Q: What does HSE06+SOC give for MgSrBaP<sub>2</sub> (Cmc2<sub>1</sub>)?
A: The undoped Seebeck coefficient with scattering by density of states (900 K) is -801 μV/K.

Task: estimate the r²SCAN result for Ga<sub>3</sub>ZnV<sub>4</sub> (Pmna).
Answer: electrons per atom (filled shells, Ga 4p) 2.6 and band centre from the Fermi level (filled shells, Ga 4p) -3.66 eV

Q: What does r²SCAN give for BiGa<sub>2</sub>La<sub>6</sub> (Immm)?
A: The nearest neighbours (Ga–Ga) is 2.60 Å, the nearest neighbours (La–Ga) is 3.12 Å and the nearest neighbours (La–Bi) is 3.44 Å.

Task: estimate the r2SCAN+rVV10 shifted to the HSE06 gap result for YHBr<sub>2</sub> (R3m).
Answer: refractive index at 589 nm (across c) 2.17 and refractive index at 589 nm (along c) 2.08